Calculated properties

CaI2 on WS2 by r²SCAN+rVV10 with HSE06 band edges (remark: this method failed a lab check: barrier for holes) -> VBM of WS2 relative to CaI2 1.24 eV
Mn11V3Nb4 (P-3m1) by r²SCAN -> rigidity modulus 88 GPa, E 208 GPa
La4N2Te2S (C2/m) by r²SCAN with spin–orbit coupling (remark: The undoped crystal's own electrons and holes change the coefficient by 10 μV/K or more up to 10¹⁹ per cm³ at 900 K, and the second set's often at heavier doping and lower temperature too. Those values hang on the gap, and on giving electrons and holes the same relaxation time. r2SCAN usually makes a gap too narrow. HSE06 gives these bands a gap of 1.10 eV) -> undoped Seebeck coefficient at 600 K in the density-of-states scattering model 237 uV/K, undoped Seebeck coefficient at 900 K in the density-of-states scattering model 70 uV/K
Pd2Se3 (R-3m) by optB86b-vdW -> net magnetic moment μ 0.00 μB/atom
SrMgP2O7 (P21/c), at 600 K by r²SCAN -> force from third-order IFCs as % of that from second-order IFCs at classical thermal displacements 19, four-phonon percentage of the total scattering rate of heat-carrying phonons 19, wave-like tunneling share of κ_L in percent 44
Zr2Hf2C3O (R-3m) by r²SCAN -> bulk modulus B 225 GPa
YPd4Sn (C2/m), 119Sn Mössbauer spectrum by r²SCAN -> Sn isomer shift relative to CaSnO3 or SnO2 1.55 mm/s, Sn quadrupole splitting 0.75 mm/s, V_zz(Sn) -8.91 ×10²¹ V/m², Sn quadrupolar asymmetry parameter η_Q 0.31
D011 nickel trialuminide by r²SCAN -> real permittivity ε′ at 633 nm -5.8, dielectric loss factor ε″ at 633 nm wavelength 28
IrPdLa2O6 (C2/m) by r²SCAN -> calculated minimum direct band gap 0.60 eV
Ba3SiO5 (tribarium silicate) (I4/mcm), F replacing O, 4c site at fractional coordinates (0, 0, 0), growth optimized for forming this defect by r²SCAN with HSE06 band edges (remark: further charges may be stable) -> charge-state +1 formation energy (E_F at the VB maximum) -3.27 eV
interface of PbZr0.25Ti0.75O3 with NaTaO3 on PbZr0.25Ti0.75O3(001) by a dielectric-dependent hybrid with spin–orbit coupling -> VBM of PbZr0.25Ti0.75O3 relative to NaTaO3 1.093 eV, calculated band gap E_g of PbZr0.25Ti0.75O3 2.483 eV, calculated band gap E_g of NaTaO3 4.078 eV
K4BeP2 (R-3m), Ni on Be's site, in the growth that favours it most by r²SCAN+rVV10 with HSE06 band edges (remark: further charges may be stable) -> charge-state +2 formation energy (E_F at the VB maximum) 0.72 eV, charge-state +1 formation energy (E_F at the VB maximum) 0.40 eV, charge-state 0 formation energy (E_F at the VB maximum) 0.27 eV, charge-state -1 formation energy (E_F at the VB maximum) 2.04 eV, charge-state -2 formation energy (E_F at the VB maximum) 4.82 eV